Calculated properties

r2SCAN run on La3Pt4Sn4 in Immm finished: occupation n_5s per Sn atom = 1.3, Sn 5s-band center vs. EF (occupied states) = -7.87 eV, occupation n_5p per Sn atom = 2.8, Sn 5p-band center vs. EF (occupied states) = -2.90 eV